Simulation summary

[r2SCAN] hexagonal Zn2Ti6C (P-62m): atomic volume = 15 Å^3/atom
[r²SCAN with HSE06's shift] germanium-silicon-selenium glass (40 at.% Ge, 22 at.% Si and 38 at.% Se) (remark: a learned potential made the glass): n (λ = 1550 nm) = 3.416